Calculated properties

Q: What does PET-OMAD-S (machine-learned potential) give for intermetallic Nb3Ti2Mo2 (R-3m, No. 166)?
A: The unit cell volume (hexagonal axes, Z = 3) is 344.2 Å³.

Task: estimate the PBEsol result for intermetallic RhIrAl2 (Fm-3m, No. 225).
Answer: unit-cell volume 212.0 Å³, number of atoms in the cell 16 and volume per atom 13.25 Å³